Compound; Space group; Theory; Electronic heat capacity coefficient γ [mJ/(mol K²)]
Cr3W3Pt2; R32; PBEsol+DMFT; 43.296